According to r²SCAN, a (100)-oriented surface of GeSi2N2 (Cmc2_1) has a surface energy of 1.83 J/m².
At the r2SCAN shifted to the HSE06 gap level, CsHgHF6 (Cm) shows a refractive index at 589 nm (along b) of 1.49, a refractive index at 589 nm (along c) of 1.92 and a refractive index at 589 nm (perpendicular to the bc plane) of 2.06.
According to r²SCAN, the rhodium iron silicide Rh2FeSi (I4/mmm) has an absorption of a small sphere in water (400 to 700 nm) of 10 μm²/μm³ and an absorption of a small sphere in water (700 to 1350 nm) of 5.6 μm²/μm³.
At the r2SCAN+rVV10 level, LiGaSi2SeS (P-3m1) shows a formation energy of -0.67 eV per atom.
According to an optimally tuned hybrid (PBE-based), Ga2Te3 (Cc) has a tuned share of exact exchange at short range of 30.7 % and a spread of the Wannier function that it's tuned on of 3.38 Å².
At the r2SCAN+rVV10 level, the rubidium mercury ruthenium bromide RbHgRuBr6 (P312) shows a mean electron effective mass of 4.10 electron masses.
According to HSE06, Mn4Se5S (C2/m) has a calculated band gap of 0.00 eV.
At the PBEsol level, TlRbLi2TeSe (Pmm2) (3 + 3 superlattice) shows a hole mass (harmonic mean over directions) of 0.527 m_e.
According to r²SCAN, Y3Pd4Zn4 intermetallic (Immm) has an absorption of a small sphere in water (400 to 700 nm) of 23 μm²/μm³ and an absorption of a small sphere in water (700 to 1350 nm) of 4.0 μm²/μm³.
According to r2SCAN+rVV10, Rb3TlAu6Se5 (P31m) has an electrons per atom (filled shells, Rb 4p) of 6.0, a band centre from the valence band top (filled shells, Rb 4p) of -10.78 eV, an electrons per atom (filled shells, Tl 6s) of 1.9, a band centre from the valence band top (filled shells, Tl 6s) of -4.10 eV, an electrons per atom (filled shells, Tl 6p) of 1.1 and an electrons per atom (filled shells, Au 5d) of 9.6.
According to r2SCAN+rVV10, KSmGeSe4 (P21) has a bulk modulus of 26 GPa.
According to r2SCAN+D3(BJ), Hf2SnS2Se4 (P3m1) has a formation energy of -1.26 eV per atom.
At the PBEsol level, Ir2NiGa intermetallic (P4/mmm) shows a lowest optical phonon at the zone centre (negative if imaginary) of 67.05 cm⁻¹.
At the r2SCAN+rVV10 level, C13H12ClN3O3S (P-1) shows an energy above hull of 262 meV/atom, a cohesive energy of 4.93 eV/atom and a density of 1.64 g/cm³.
According to r2SCAN+rVV10 with HSE06 band edges, N substituting for Te in stannite-type Cu2CdSnTe4 (defect formation energy minimized over growth conditions) has a formation energy with Fermi level in mid gap of 2.99 eV.
At the HSEsol level, a (110)-oriented surface of Ru2Ir3Zn intermetallic (P4/mmm) (film 7.6 angstroms in thickness) shows a density of states within about 0.2 eV of the Fermi level of 0.721 states/eV per atom.
At the r2SCAN+rVV10 level, tin ditelluride (P6_3mc) (-1.5% uniaxial deformation along [0001]) shows a density of states within about 0.2 eV of the Fermi level of 0.342 states/eV per atom.
At the r²SCAN level, the lanthanum yttrium zirconium phosphide La2YZrP4 (P2/m) shows a resistivity times mean free path along worst axis of 27.3 ×10⁻¹⁶ Ω m².
According to MACE-MPA-0+D3(BJ) (machine-learned potential), columbite-type tin dioxide (+1.8% [010]/[100] shear strain) has an energy relative to the unstrained cell of 1.354 meV/atom and a shear stress of 1.995 GPa.
At the HSEsol level, V2PdLi (P4/mmm) (remark: doubtful) shows a mean Fermi velocity of 4.597 10⁵ m/s.
According to r2SCAN+rVV10, titanium monoselenide (P2_1/m) has a resistivity times mean free path along worst axis of 83.6 ×10⁻¹⁶ Ω m².
At the r²SCAN level, PdPtTeO6 (P-31c) (at 600 K) shows a lattice thermal conductivity (a) of 8.8 W/(m K), a lattice thermal conductivity (b) of 8.8 W/(m K) and a lattice thermal conductivity (c) of 4.5 W/(m K).
According to r2SCAN+rVV10, tetragonal adamantane (C10H16) has a gap slope with pressure of 133 meV/GPa, a calculated gap slope with log volume of -1.58 eV, a calculated least direct gap slope with log volume of -1.58 eV and a hydrostatic bulk modulus of 11.9 GPa.
At the r2SCAN+SOC level, Ni5Pt6Zn intermetallic (Cmmm) shows a magnetic anisotropy constant of 0.79 MJ/m³, a magnetic anisotropy energy of 0.16 meV per magnetic atom, a magnetic anisotropy field of 4.1 T, a magnetic hardness parameter of 2.08, a bound on the energy product of 45 kJ/m³ and a spin magnetisation of 0.48 T.
According to r2SCAN+rVV10, C6H6BFO2 (P2_1/c) has a bulk over shear modulus of 1.87, a longitudinal sound speed of 4.07 km/s, a transverse sound speed of 2.27 km/s, a mean sound speed of 2.53 km/s, a Debye temperature of 360 K and a minimum lattice thermal conductivity of 1.1 W/(m K).
According to r²SCAN, SrGa4Al8O19 (P63/mmc) has a formation energy of -2.95 eV per atom.
At the HSE06 level, the lithium manganese scandium sulfide LiMnSc4S8 (Cm) shows a calculated band gap of 0.94 eV.
At the r²SCAN level, Sr3Ir2Zn3 intermetallic (Cmcm) shows a states at Fermi level with spin-orbit coupling of 0.31 per eV per atom.
According to r2SCAN+U, the calcium manganese oxide Ca4MnO5 (I4/m) has an electron mass (in the ab plane) of 0.73 m_e and an electron mass (along c) of 0.78 m_e.
According to r2SCAN+rVV10 shifted to the HSE06 gap, NH4BC4N4 (I41/a) has an onset of direct absorption at 1 per μm of 7.81 eV, a calculated onset above band gap of 0.07 eV, an onset of direct absorption at 10 per μm of 7.92 eV, a direct absorption at 589 nm of 0.00 per μm and an efficiency of an ideal solar cell 0.5 μm thick by direct absorption of 0.0 %.
According to r²SCAN, the lanthanum platinum silver germanide La2PtAgGe4 (Amm2) has a calculated band gap of 0.00 eV.
According to r²SCAN, V6GeSb (Pm-3) has an absorption of a small sphere in water (400 to 700 nm) of 11 μm²/μm³ and an absorption of a small sphere in water (700 to 1350 nm) of 3.3 μm²/μm³.